First-principles data

r2SCAN+rVV10 predicts that S4SbSc (space group P-1, No. 2) has a K0 of 23 GPa.
r2SCAN + spin-orbit coupling predicts that holes in Tl2PdSe2 (space group Pbam) (remark: The undoped crystal's own electrons and holes change the coefficient by 10 μV/K or more up to 10²⁰ per cm³ at 300 K, up to 10²⁰ at 600 K and up to 10²¹ at 900 K, and the second set's often at heavier doping and lower temperature too. Those values, of which some even have their sign reversed, hang on the overlap, and on giving electrons and holes the same relaxation time. r2SCAN can close a real gap. HSE06 gives these bands a gap of 0.11 eV) has a Seebeck coefficient at 300 K and a carrier concentration of 1e+18 cm⁻³ of -46 μV K⁻¹, a Seebeck coefficient at 300 K and a carrier concentration of 1e+19 cm⁻³ of -44 μV K⁻¹, a Seebeck coefficient at 300 K and a carrier concentration of 1e+20 cm⁻³ of -18 μV K⁻¹ and a Seebeck coefficient at 300 K and a carrier concentration of 1e+21 cm⁻³ of 38 μV K⁻¹.
r2SCAN meta-GGA gives Mg15Sb (space group P-6m2) a real part of the dielectric function at 633 nm of -31 and an absorptive part ε2 of the complex permittivity for 633 nm light of 16.
r2SCAN meta-GGA predicts that Ga3Ge2MnSc3 (space group P-62m, No. 189) has a Ga NQCC (absolute value) of 30.3 MHz, a max. NQR freq. (Ga) of 15.4 MHz, an electric field gradient Vzz at Ge of -8.92 ×10²¹ V/m², an electric field gradient asymmetry η at the germanium nucleus of 0.00, a Ge NQCC (absolute value) of 42.3 MHz and a max. NQR freq. (Ge) of 7.05 MHz.